Simulation summary

At the r²SCAN+rVV10 level, tetragonal WNi2Se4 (I-42m) shows a states at the Fermi level per eV per atom of its element (Ni 3d) of 1.21, a states at the Fermi level per eV per atom of its element (W 5d) of 0.31 and a states at the Fermi level per eV per atom of its element (Se 4p) of 0.29.

According to DFT-r2SCAN, cubic Mn3GeC (Pm-3m) has a states at the Fermi level per eV per atom of its element (Mn 3d) of 0.85, a states at the Fermi level per eV per atom of its element (Ge 4s) of 0.024, a states at the Fermi level per eV per atom of its element (Ge 4p) of 0.37 and a states at the Fermi level per eV per atom of its element (C 2p) of 0.13.

According to DFT-r2SCAN, monoclinic Al7Ga2W2 (C2/m) has a states at the Fermi level per eV per atom of its element (W 5d) of 0.59, a states at the Fermi level per eV per atom of its element (Ga 4s) of 0.024, a states at the Fermi level per eV per atom of its element (Ga 4p) of 0.22 and a states at the Fermi level per eV per atom of its element (Al 3p) of 0.13.

According to DFT-r2SCAN, cubic CuPd6Sc (Fm-3m) has a states at the Fermi level per eV per atom of its element (Sc 3d) of 0.27, a states at the Fermi level per eV per atom of its element (Pd 4d) of 0.80 and a states at the Fermi level per eV per atom of its element (Cu 3d) of 0.33.

According to DFT-r2SCAN, LuFe6Sn6 (P6/mmm) has a states at the Fermi level per eV per atom of its element (Lu 5d) of 0.70, a states at the Fermi level per eV per atom of its element (Lu 4f) of 0.002, a states at the Fermi level per eV per atom of its element (Fe 3d) of 0.54, a states at the Fermi level per eV per atom of its element (Sn 5s) of 0.037 and a states at the Fermi level per eV per atom of its element (Sn 5p) of 0.16.

At the DFT-r2SCAN level, La2Rh3AuSb4 (P-4m2) shows a states at the Fermi level per eV per atom of its element (La 5d) of 0.40, a states at the Fermi level per eV per atom of its element (La 4f) of 0.094, a states at the Fermi level per eV per atom of its element (Rh 4d) of 0.45, a states at the Fermi level per eV per atom of its element (Au 5d) of 0.088, a states at the Fermi level per eV per atom of its element (Sb 5s) of 0.046 and a states at the Fermi level per eV per atom of its element (Sb 5p) of 0.25.

According to DFT-r2SCAN, orthorhombic GaRh6Mg5 (Immm) has a states at the Fermi level per eV per atom of its element (Rh 4d) of 0.51, a states at the Fermi level per eV per atom of its element (Ga 4s) of 0.061 and a states at the Fermi level per eV per atom of its element (Ga 4p) of 0.37.

At the DFT-r2SCAN level, orthorhombic Al2Pd8Sb (Imm2) shows a states at the Fermi level per eV per atom of its element (Pd 4d) of 0.28, a states at the Fermi level per eV per atom of its element (Al 3p) of 0.41, a states at the Fermi level per eV per atom of its element (Sb 5s) of 0.12 and a states at the Fermi level per eV per atom of its element (Sb 5p) of 0.47.

At the DFT-r2SCAN level, cubic W7Ti (Im-3m) shows a states at the Fermi level per eV per atom of its element (Ti 3d) of 0.30 and a states at the Fermi level per eV per atom of its element (W 5d) of 0.23.

According to DFT-r2SCAN, triclinic EuSe2O5 (P-1) has a states at the Fermi level per eV per atom of its element (Eu 5d) of 0.020, a states at the Fermi level per eV per atom of its element (Eu 4f) of 5.27, a states at the Fermi level per eV per atom of its element (Se 4p) of 0.026 and a states at the Fermi level per eV per atom of its element (O 2p) of 0.032.

According to DFT-r2SCAN, tetragonal Re3Nd2Si5 (P4/mnc) has a states at the Fermi level per eV per atom of its element (Nd 5d) of 0.36, a states at the Fermi level per eV per atom of its element (Re 5d) of 0.65 and a states at the Fermi level per eV per atom of its element (Si 3p) of 0.12.

According to DFT-r2SCAN, tetragonal Rh4Fe3Sc (P4/mmm) has a states at the Fermi level per eV per atom of its element (Sc 3d) of 0.30, a states at the Fermi level per eV per atom of its element (Fe 3d) of 1.13 and a states at the Fermi level per eV per atom of its element (Rh 4d) of 0.28.